Computed values

## ThCoBN (space group P4/nmm, tetragonal)
DFT (r2SCAN) results
interband ε2 (0.5 eV): 14
interband ε2 (0.75 eV): 13
interband ε2 (1 eV): 15
interband ε2 (1.25 eV): 13
interband ε2 (1.5 eV): 13
interband ε2 (2 eV): 12

## Sr$_{2}$AgZn$_{3}$ intermetallic (space group Imm2, orthorhombic)
DFT (r2SCAN) results
interband ε2 (0.5 eV): 88
interband ε2 (0.75 eV): 29
interband ε2 (1 eV): 18
interband ε2 (1.25 eV): 17
interband ε2 (1.5 eV): 13
interband ε2 (2 eV): 7.7

## Re$_{2}$C (rhenium carbide) (space group P6$_{3}$/mmc, hexagonal)
DFT (r2SCAN) results
interband ε2 (0.5 eV): 3.1
interband ε2 (0.75 eV): 4.8
interband ε2 (1 eV): 7.0
interband ε2 (1.25 eV): 9.5
interband ε2 (1.5 eV): 16
interband ε2 (2 eV): 15

## Mg$_{2}$HfIn intermetallic (space group P4/mmm, tetragonal)
DFT (r2SCAN) results
interband ε2 (3 eV): 12
interband ε2 (5 eV): 10